Computed values

Task: estimate the DFT-r2SCAN result for hexagonal Ba12Cl5F19 (space group P-62m, no. 189).
Answer: phonon contribution to the Helmholtz free energy (T = 50 K) 31 meV atom⁻¹, phonon contribution to the Helmholtz free energy (T = 100 K) 26 meV atom⁻¹, phonon contribution to the Helmholtz free energy (T = 200 K) 7 meV atom⁻¹, phonon contribution to the Helmholtz free energy (T = 298 K) -24 meV atom⁻¹, phonon contribution to the Helmholtz free energy (T = 600 K) -160 meV atom⁻¹ and phonon contribution to the Helmholtz free energy (T = 1000 K) -401 meV atom⁻¹

Task: estimate the r2SCAN+U result for Li4CrO4 (space group Cmcm).
Answer: ⟨μ_spin(Cr)⟩ including induced moments 2 μ_B

Task: estimate the DFT-r2SCAN result for cubic HgAgY2 (space group Fm-3m, no. 225).
Answer: imaginary part of the dielectric constant due to interband transitions at 0.5 eV 58, imaginary part of the dielectric constant due to interband transitions at 0.75 eV 28, imaginary part of the dielectric constant due to interband transitions at 1 eV 14, imaginary part of the dielectric constant due to interband transitions at 1.25 eV 13, imaginary part of the dielectric constant due to interband transitions at 1.5 eV 14 and imaginary part of the dielectric constant due to interband transitions at 2 eV 11

Task: estimate the vdW-DF-cx result for K3H2F (space group P-3m1).
Answer: lowest Γ-point phonon frequency excluding acoustic modes (imaginary reported as negative) 74.79 cm^-1

Q: What does r2SCAN+rVV10 give for Lu2CCl2 (space group R-3m) (at 600 K)?
A: The percentage ratio of third-order to harmonic forces under classical thermal sampling is 23, the 4ph percentage of the scattering rate of heat-carrying modes is 9 and the percentage contribution of tunneling to thermal conductivity is 2.

Q: What does r2SCAN and r2SCAN+rVV10 give for rhombohedral As2Te2Se (space group R-3m, no. 166)?
A: The highest polar longitudinal optical phonon frequency is 209 cm^-1.

Task: estimate the MACE-MPA-0 (machine-learned potential) result for rhombohedral Pr2SeH4 (space group R-3m, no. 166).
Answer: C44 34.82 GPa, polycrystalline Poisson's ratio ν (Hill average) 0.233, longitudinal wave speed c_L in a polycrystal 4.843 km s⁻¹, polycrystalline transverse sound velocity 2.856 km s⁻¹ and Θ_D (elastic) 384.4 K

Q: What does DFT-r2SCAN give for rhombohedral SnCu3 (space group R-3m, no. 166)?
A: The calculated band gap including spin-orbit coupling is 0.00 eV.
In the lab, SnCu3 (phase not stated) shows a band gap of 0 eV (a metal, no gap).

Task: estimate the DFT-r2SCAN result for orthorhombic Zn2BaAs2.
Answer: electron effective mass along the b axis 0.16 mₑ, effective electron mass in the a direction 0.76 mₑ and electron effective mass along the c axis 0.98 mₑ

Task: estimate the DFT-r2SCAN result for the Au 4f core level of RbAuUSe3 (space group Cmcm) (reference: gold, in space group 225).
Answer: binding energy below the Fermi energy 83.96 eV, core-level ΔE_b -0.04 eV, initial-state contribution to the binding energy shift -0.15 eV and final-state contribution to the core-level shift 0.11 eV

Q: What does r2SCAN with spin–orbit coupling give for Nb4FeCo (space group I422)?
A: The m_orb(Fe) for M ∥ c is 0.065 μ_B, the m_orb(Co) for M ∥ c is 0.068 μ_B, the orbital contribution to the Fe magnetic moment with spins oriented along the a axis is 0.044 μ_B and the orbital contribution to the Co magnetic moment with spins oriented along the a axis is 0.051 μ_B.

Task: estimate the DFT-r2SCAN result for monoclinic ordered Na1.5Li0.5RuO3 (space group C2/m, no. 12).
Answer: average Bader volume of Na 7.5 Å^3, average Bader volume of Li 3.0 Å^3, average Bader volume of Ru 11.1 Å^3 and average Bader volume of O 13.2 Å^3

Task: estimate the DFT-r2SCAN result for orthorhombic MnWSc (space group Imma, no. 74).
Answer: max. atomic-sphere spin moment m_s 2.59 μ_B and relative energy of the lowest-lying non-altermagnetic spin structure (lowest altermagnet taken as zero) -136 meV per magnetic atom

Task: estimate the DD-RSH-CAM result for a H_{i} center in cubic ordered Mg0.25Hg0.75S (space group P-43m, no. 215).
Answer: charge-state transition level (+/0) referenced to the VBM 1.71 eV and charge-state transition level (+/0) under the CBM 0.00 eV

Task: estimate the v2-sregTM result for tetragonal AuV (space group P4/nmm, no. 129) (at the lattice parameters of TiAu).
Answer: net spin moment 0.43 μ_B/atom

Task: estimate the r2SCAN+U+rVV10 shifted to the HSE06 gap result for NaMnIBr2 (space group P21/m).
Answer: direct absorption edge (α = 1 μm⁻¹) 4.56 eV, calculated absorption onset relative to the band gap 0.72 eV, direct absorption edge (α = 10 μm⁻¹) 5.03 eV, direct-transition absorption coefficient α(589 nm) 0.00 per μm and ideal solar cell efficiency for a 0.5 μm thick absorber with direct absorption only 0.0 %